[HSE06+D3] delta-TaN (space group Fm-3m): unit cell volume (8 atoms) = 81.68 Å³
[PET-OMat-S (machine-learned potential)] Ir2Ni3 (space group R-3m): unit cell volume (hexagonal axes) = 188.8 Å³, number of formula units Z = 3
[SevenNet-l3i5+D3(BJ) (machine-learned potential)] GeIn2O7Si (space group Cm): unit cell volume = 278.8 Å³, number of formula units Z = 2
[PET-OMAD-S (machine-learned potential)] NaNbO3 (space group P4mm): unit cell volume = 62.13 Å³, number of atoms in the cell = 5
[MACE-MPA-0 (machine-learned potential)] NbO4Y (space group C2/m): unit cell volume = 381.4 Å³, number of formula units Z = 4, volume per atom = 15.89 Å³
[optB88-vdW] Ca3Cd4 (space group Immm): unit cell volume (Z = 2) = 381.1 Å³
[PET-OMat-S (machine-learned potential)] Pt3PdFe4 (space group P4mm): unit cell volume (Z = 1) = 111.4 Å³
[GGA-PBE] Tl2Al (space group I4/mmm): unit cell volume = 161.1 Å³, number of atoms in the cell = 6
[optPBE-vdW] BeCd6S7 (space group R3): unit cell volume (hexagonal axes) = 1016 Å³, number of formula units Z = 3, volume per atom = 24.19 Å³
[GGA-PBEsol] HfRhGe (space group P-62m): unit cell volume (Z = 3) = 145.1 Å³
[BEEF-vdW] MoPdZr2 (space group P4/mmm): unit cell volume (Z = 1) = 75.64 Å³
[GGA-PBE] A15 SnV3: unit cell volume (8 atoms) = 122.0 Å³
[GGA-PBE] C3Ge4Pb (space group P3m1): unit cell volume = 134.7 Å³, number of atoms in the cell = 8
[HSE] Ag2S2Se2SnZn (space group Fmm2): unit cell volume = 794.5 Å³, number of formula units Z = 4
[MS2] Na2OsZnC6N6 (space group Fm-3m): unit cell volume = 1181 Å³, number of formula units Z = 4
[GGA-PBE] Ge2PdPt (space group Pmc2_1): unit cell volume (8 atoms) = 133.7 Å³, volume per atom = 16.71 Å³
[PET-OMAD-S (machine-learned potential)] Al3AsN2 (space group I-4m2): unit cell volume (Z = 2) = 164.7 Å³, volume per atom = 13.73 Å³
[AM05] Mg3PbS2Se2 (space group Cmmm): unit cell volume (Z = 2) = 347.5 Å³
[Stillinger-Weber (force field)] Hg2SSe (space group Pmc2_1): unit cell volume = 212.7 Å³, number of formula units Z = 2
[HSE] ordered Cd0.5Hg0.5Se (space group Cm): unit cell volume = 468.1 Å³, number of atoms in the cell = 16
[r2SCAN+D3(BJ)] In2SSe (space group Cm): unit cell volume = 203.2 Å³, number of formula units Z = 2
[BLYP] In2PAs (space group P-4m2): unit cell volume = 119.0 Å³, number of atoms in the cell = 4
[r²SCAN] Ag2IrO4 (space group C2/m): unit cell volume (14 atoms) = 178.1 Å³, volume per atom = 12.72 Å³
[LDA] P3Zn4 (space group R-3m): unit cell volume (hexagonal axes) = 325.1 Å³, number of formula units Z = 3, volume per atom = 15.48 Å³